Simulation summary

| formula | space group | theory | result |
|---|---|---|---|
| Pt2MnSc | P4/mmm | r²SCAN | hull distance 0.0 meV/atom; atomisation energy per atom 5.70 eV per atom; density of states at the Fermi energy 0.30 per eV per atom; γ_band 2.80 mJ/(mol K²); density ρ 12.77 g/cm³; formation energy E_f calculated with spin–orbit coupling (SOC) -1.026 eV per atom |
| La3PtIn3Ge2 | P-62m | r²SCAN | hull distance 0.0 meV/atom; atomisation energy per atom 4.50 eV per atom; density of states at the Fermi energy 0.46 per eV per atom; γ_band 9.72 mJ/(mol K²); density ρ 8.15 g/cm³; formation energy E_f calculated with spin–orbit coupling (SOC) -0.893 eV per atom |
| Ga3Mg5La | Cmcm | r²SCAN | hull distance 93 meV/atom; atomisation energy per atom 2.59 eV per atom; density of states at the Fermi energy 0.36 per eV per atom; γ_band 7.65 mJ/(mol K²); density ρ 3.84 g/cm³ |
| Al8Cr4Sc | I4/mmm | r²SCAN | hull distance 39 meV/atom; atomisation energy per atom 3.86 eV per atom; density of states at the Fermi energy 0.32 per eV per atom; γ_band 9.9 mJ/(mol K²); density ρ 3.80 g/cm³ |
| ordered Mo0.25W0.75 | Immm | PBEsol+DMFT | electronic heat capacity coefficient 1.144 mJ/(mol K²) |
| V3Ga2MgO8 | C2/m | r2SCAN+U | hull distance 1 meV/atom; density of states at the Fermi energy 0.03 per eV per atom; γ_band 1.0 mJ/(mol K²); density ρ 5.07 g/cm³ |
| Ti3Sb | Pm-3m | PBEsol+DMFT | electronic heat capacity coefficient 18.060 mJ/(mol K²) |
| AgSrSi | P-6m2 | r²SCAN | hull distance 97 meV/atom; atomisation energy per atom 3.46 eV per atom; density of states at the Fermi energy 0.58 per eV per atom; γ_band 4.08 mJ/(mol K²); density ρ 4.93 g/cm³ |